{"formula": "Y6PuO12", "sg": "R-3, #148", "xc": "r2SCAN+U", "volume [Å³/atom]": 14.0}
{"formula": "SrLa3In4", "sg": "P4/mmm, #123", "xc": "DFT-r2SCAN", "energy of formation [eV/atom]": -0.60}